SrCrCl4 [I4/mcm], u: 4.3, double counting: following, kelvin: 600 / PBEsol+DMFT at 600 K with U = 4.3 eV / DMFT magnetic-ion character of the band-edge states (lesser of the two edge values, 0 if there is no gap or a broad band defines it): 76 %